{"formula": "LaPt4Cu", "sg": "P-6m2", "xc": "DFT-r2SCAN", "number of 5d electrons per lanthanum atom in filled states": 2.0, "band center ε_5d − EF of occupied La states [eV]": -3.45, "number of 4f electrons per lanthanum atom in filled states": 0.2, "band center ε_4f − EF of occupied La states [eV]": -2.32, "number of 5d electrons per platinum atom in filled states": 9.0, "band center ε_5d − EF of occupied Pt states [eV]": -3.44}
{"formula": "orthorhombic Zr6AsSe2", "sg": "Pnnm", "xc": "DFT-r2SCAN", "number of 4d electrons per zirconium atom in filled states": 3.2, "band center ε_4d − EF of occupied Zr states [eV]": -1.86, "number of 4s electrons per arsenic atom in filled states": 1.5, "band center ε_4s − EF of occupied As states [eV]": -11.92, "number of 4p electrons per arsenic atom in filled states": 3.7, "band center ε_4p − EF of occupied As states [eV]": -4.06}
{"formula": "K6RaBr8", "sg": "Fm-3m", "xc": "r2SCAN+rVV10", "number of 3p electrons per potassium atom in filled states": 6.0, "centre of gravity of the occupied K 3p states with respect to the top of the valence band [eV]": -11.49, "number of 4p electrons per bromine atom in filled states": 5.8, "centre of gravity of the occupied Br 4p states with respect to the top of the valence band [eV]": -0.50}
{"formula": "Rh2GaAl8", "sg": "C2/m", "xc": "DFT-r2SCAN", "number of 4d electrons per rhodium atom in filled states": 8.5, "band center ε_4d − EF of occupied Rh states [eV]": -3.42, "number of 4s electrons per gallium atom in filled states": 1.0, "band center ε_4s − EF of occupied Ga states [eV]": -6.55, "number of 4p electrons per gallium atom in filled states": 2.3, "band center ε_4p − EF of occupied Ga states [eV]": -4.29}
{"formula": "monoclinic CuTeSeCl", "sg": "P21/c", "xc": "r2SCAN+rVV10", "number of 4p electrons per selenium atom in filled states": 4.3, "centre of gravity of the occupied Se 4p states with respect to the top of the valence band [eV]": -3.56, "number of 3p electrons per chlorine atom in filled states": 5.6, "centre of gravity of the occupied Cl 3p states with respect to the top of the valence band [eV]": -3.58}
{"formula": "orthorhombic NiY5Sb2", "sg": "Pnma", "xc": "r2SCAN+rVV10", "number of 5p electrons per antimony atom in filled states": 3.9, "band center ε_5p − EF of occupied Sb states [eV]": -3.17}
{"formula": "MnFeCoGa", "sg": "Pmmm", "xc": "DFT-r2SCAN", "number of 4s electrons per gallium atom in filled states": 1.3, "band center ε_4s − EF of occupied Ga states [eV]": -7.62, "number of 4p electrons per gallium atom in filled states": 2.7, "band center ε_4p − EF of occupied Ga states [eV]": -3.99}
{"formula": "NiGa2O4", "sg": "R3m", "xc": "r2SCAN+U", "number of 3d electrons per nickel atom in filled states": 8.2, "centre of gravity of the occupied Ni 3d states with respect to the top of the valence band [eV]": -2.76, "number of 4s electrons per gallium atom in filled states": 0.5, "centre of gravity of the occupied Ga 4s states with respect to the top of the valence band [eV]": -6.58, "number of 4p electrons per gallium atom in filled states": 0.7, "centre of gravity of the occupied Ga 4p states with respect to the top of the valence band [eV]": -4.63}
{"formula": "tetragonal AgLaTe2", "sg": "P-421m", "xc": "r2SCAN+rVV10", "number of 4d electrons per silver atom in filled states": 9.9, "centre of gravity of the occupied Ag 4d states with respect to the top of the valence band [eV]": -3.73, "number of 5d electrons per lanthanum atom in filled states": 1.9, "number of 4f electrons per lanthanum atom in filled states": 0.2, "centre of gravity of the occupied La 4f states with respect to the top of the valence band [eV]": -1.19, "number of 5s electrons per tellurium atom in filled states": 1.7}
{"formula": "tetragonal GaInRh2Fe2Ti2", "sg": "P-4m2", "xc": "DFT-r2SCAN", "number of 5s electrons per indium atom in filled states": 1.2, "band center ε_5s − EF of occupied In states [eV]": -6.81, "number of 5p electrons per indium atom in filled states": 2.7, "band center ε_5p − EF of occupied In states [eV]": -3.22, "number of 4s electrons per gallium atom in filled states": 1.2, "band center ε_4s − EF of occupied Ga states [eV]": -7.48}
{"formula": "cubic FeHf", "sg": "Pm-3m", "xc": "DFT-r2SCAN", "number of 5d electrons per hafnium atom in filled states": 3.1, "band center ε_5d − EF of occupied Hf states [eV]": -2.35, "number of 3d electrons per iron atom in filled states": 7.0, "band center ε_3d − EF of occupied Fe states [eV]": -1.57}
{"formula": "hexagonal Al3AuIr2Zr3", "sg": "P-62m", "xc": "DFT-r2SCAN", "number of 3p electrons per aluminum atom in filled states": 2.4, "band center ε_3p − EF of occupied Al states [eV]": -3.32}